compound  symmetry  method  lowest optical phonon frequency at Γ (imaginary shown as negative) [cm-1]
ordered Mg₀.₂Cd₀.₈Te  I4̄, no. 82  DFT-PBEsol  39.99